Simulation summary

* Ra3PuSe7 (space group Imm2): r2SCAN+rVV10 largest spin moment within a sphere 4.28 μB
* Na4MgIn(PO4)3 (space group R3c): DFT-HSE06 magnetic moment 0.00 μB/atom
* antiperovskite Co3ZnC: DFT-r2SCAN bulk modulus 205 GPa
* YMg2Rh (space group Cmcm): DFT-r2SCAN plasma frequency 3.92 eV, rms Fermi velocity 4.69 ×10⁵ m/s, resistivity times mean free path 15.8 ×10⁻¹⁶ Ω m², lowest plasma frequency 3.51 eV, highest plasma frequency 4.13 eV, resistivity times mean free path along best axis 14.2 ×10⁻¹⁶ Ω m²
* Ag2ReCl6 (space group Fm-3m): PBEsol+SOC magnetic moment 0.31 μB/atom
* stibiocolumbite (NbSbO4), Te_{Sb}: DFT-HSE06 transition level above valence band (+1/-1) 2.71 eV, transition level below conduction band (+1/-1) 1.02 eV
* Gd2W4O15 (space group P2_1/c), (001) slab, top layer O, then Gd and O: DFT-r2SCAN surface energy 0.89 J/m2
* V2O5 (space group C2/m), holes: r2SCAN with spin–orbit coupling Seebeck coefficient at 600 K (doping 1e+18 per cm³) 805 μV/K, Seebeck coefficient at 600 K (doping 1e+19 per cm³) 606 μV/K, Seebeck coefficient at 600 K (doping 1e+20 per cm³) 408 μV/K, Seebeck coefficient at 600 K (doping 1e+21 per cm³) 212 μV/K
* FeRuIr2 (space group Pmmm): DFT-r2SCAN magnetic moment 0.00 μB/atom
* YWN3 (space group R3c), valence-band holes: r2SCAN with spin–orbit coupling Seebeck coefficient at 300 K (doping 1e+18 per cm³) 676 μV/K, Seebeck coefficient at 300 K (doping 1e+19 per cm³) 479 μV/K, Seebeck coefficient at 300 K (doping 1e+20 per cm³) 286 μV/K, Seebeck coefficient at 300 K (doping 1e+21 per cm³) 125 μV/K
* NaYVO4F (space group C2/m): DFT-r2SCAN hole mass (at 8° from the normal to the ab plane) 5.5 m_e, hole mass (along b) 11 m_e, hole mass (at 8° from a) 16 m_e
* LaPaO4 (space group R-3m), (01-12) slab: DFT-PBEsol surface energy 0.79 J/m2